DFT results

rhombohedral LaKTe<sub>2</sub> (R-3m), K<sub>i</sub> by hybrid DFT (HSE06) -> ε(+/0) − E<sub>v</sub> 2.14 eV, E<sub>c</sub> − ε(+/0) 0.06 eV
hexagonal CuY<sub>3</sub>GeSe<sub>7</sub> (P6<sub>3</sub>), V<sub>Ge</sub> by hybrid DFT (HSE06) -> ε(2-/4-) − E<sub>v</sub> 1.50 eV, E<sub>c</sub> − ε(2-/4-) 0.56 eV
diamond cubic Si (Fd-3m), Te on Si's site next to Zn on Si's site by DFT (r2SCAN) -> ε(+/0) − E<sub>v</sub> -0.07 eV
alpha-calcium fluoride, Na<sub>Ca</sub> by hybrid DFT (HSE06) -> ε(+/0) − E<sub>v</sub> 0.68 eV, E<sub>c</sub> − ε(+/0) 8.77 eV, ε(0/-) − E<sub>v</sub> 1.20 eV, E<sub>c</sub> − ε(0/-) 8.25 eV